Calculated properties

* Al3Y9N2 (P-3m1): r2SCAN shear modulus 48.7 GPa, Young's modulus 119 GPa, Poisson ratio 0.22, density 4.57 g/cm³, hydrostatic bulk modulus 70.9 GPa, universal anisotropy index 0.11
* ScAsTe (P4/nmm): r2SCAN shear modulus 37.9 GPa, Young's modulus 96.4 GPa, Poisson ratio 0.27, density 6.12 g/cm³, hydrostatic bulk modulus 65.5 GPa, universal anisotropy index 0.78
* Fe2LaSi (R-3m): r2SCAN shear modulus 40.9 GPa, Young's modulus 107 GPa, Poisson ratio 0.31, density 6.13 g/cm³, hydrostatic bulk modulus 91.7 GPa, universal anisotropy index 3.0
* La(H2PO2)3·H2O (P-1): r2SCAN+rVV10 shear modulus 9.7 GPa, Young's modulus 25.9 GPa, Poisson ratio 0.33, density 2.69 g/cm³, hydrostatic bulk modulus 24.4 GPa, universal anisotropy index 4.0
* Y2TeS2 (Immm): r2SCAN+rVV10 shear modulus 25.0 GPa, Young's modulus 64.5 GPa, Poisson ratio 0.29, density 4.11 g/cm³, hydrostatic bulk modulus 49.7 GPa, universal anisotropy index 1.8
* CsBrO3 (cesium bromate) (R3m): r2SCAN shear modulus 11.5 GPa, Young's modulus 29.0 GPa, Poisson ratio 0.25, density 4.30 g/cm³, hydrostatic bulk modulus 19.4 GPa, universal anisotropy index 0.44
* Sb2TeS2O14 (C2/m): r2SCAN+rVV10 shear modulus 36 GPa, Young's modulus 84 GPa
* GaPt (P213): r2SCAN shear modulus 62.4 GPa, Young's modulus 169 GPa, Poisson ratio 0.35, density 14.8 g/cm³, hydrostatic bulk modulus 192 GPa, universal anisotropy index 0.00
* AuV2C (P63/mmc): r2SCAN shear modulus 96.0 GPa, Young's modulus 249 GPa, Poisson ratio 0.30, density 10.4 g/cm³, hydrostatic bulk modulus 203 GPa, universal anisotropy index 0.25
* ZnRuZr6 (I4/mmm): r2SCAN shear modulus 47.4 GPa, Young's modulus 125 GPa, Poisson ratio 0.32, density 7.23 g/cm³, hydrostatic bulk modulus 113 GPa, universal anisotropy index 0.57
* Ca3Hf2TaN6 (C2/m): r2SCAN shear modulus 148 GPa, Young's modulus 353 GPa, Poisson ratio 0.19, density 8.14 g/cm³, hydrostatic bulk modulus 192 GPa, universal anisotropy index 0.05
* EuO (Fm-3m): r2SCAN shear modulus 65 GPa, Young's modulus 163 GPa